Simulation summary

At the r²SCAN level, F9Ir2Pd (#150) shows a first moment of the normalized phonon density of states of 282 cm^-1, a Debye temperature ΘD based on the mean phonon frequency ⟨ω⟩ of 540 K, a widest phononic band gap of 118 cm^-1, a zero-point energy correction of 52.4 meV per atom and a constant-volume specific heat (Cv, 298 K) of 0.376 J/g·K.

According to r2SCAN+rVV10, F6GeZr (#13) has an average Zr vibrational frequency ωav of 244 cm^-1, an average Ge vibrational frequency ωav of 162 cm^-1 and an average F vibrational frequency ωav of 295 cm^-1.

At the r2SCAN+U level, TlCoF3 (Pm-3m) shows an average Tl vibrational frequency ωav of 56 cm^-1, an average Co vibrational frequency ωav of 208 cm^-1 and an average F vibrational frequency ωav of 234 cm^-1.

At the r²SCAN level, ZrTiN2 (R-3m) shows an average Zr vibrational frequency ωav of 202 cm^-1, an average Ti vibrational frequency ωav of 223 cm^-1 and an average N vibrational frequency ωav of 497 cm^-1.

At the r2SCAN+rVV10 level, GeInS3 (#12) shows an average In vibrational frequency ωav of 107 cm^-1, an average Ge vibrational frequency ωav of 202 cm^-1 and an average S vibrational frequency ωav of 243 cm^-1.

At the r²SCAN level, Ag6F12Rh (#148) shows a first moment of the normalized phonon density of states of 200 cm^-1, a Debye temperature ΘD based on the mean phonon frequency ⟨ω⟩ of 384 K, a widest phononic band gap of 79 cm^-1, a zero-point energy correction of 37.2 meV per atom and a constant-volume specific heat (Cv, 298 K) of 0.438 J/g·K.

At the r²SCAN level, In2Pt3 (#194) shows an average Pt vibrational frequency ωav of 107 cm^-1 and an average In vibrational frequency ωav of 130 cm^-1.

According to r²SCAN, AuGeS (#31) has an average Au vibrational frequency ωav of 90 cm^-1, an average Ge vibrational frequency ωav of 169 cm^-1 and an average S vibrational frequency ωav of 214 cm^-1.

According to r²SCAN, indium orthoarsenate (#141) has an average In vibrational frequency ωav of 160 cm^-1, an average As vibrational frequency ωav of 334 cm^-1 and an average O vibrational frequency ωav of 459 cm^-1.

At the r2SCAN+U level, CaCo3O12V4 (#1) shows an average Ca vibrational frequency ωav of 182 cm^-1, an average Co vibrational frequency ωav of 183 cm^-1, an average V vibrational frequency ωav of 304 cm^-1 and an average O vibrational frequency ωav of 428 cm^-1.

At the r²SCAN level, yttrium dicarbide (#12) shows an average Y vibrational frequency ωav of 170 cm^-1 and an average C vibrational frequency ωav of 617 cm^-1.

At the r²SCAN level, Cr4CuInSe8 (#216) shows a first moment of the normalized phonon density of states of 173 cm^-1, a Debye temperature ΘD based on the mean phonon frequency ⟨ω⟩ of 331 K, a widest phononic band gap of 16 cm^-1, a zero-point energy correction of 32.1 meV per atom and a constant-volume specific heat (Cv, 298 K) of 0.321 J/g·K.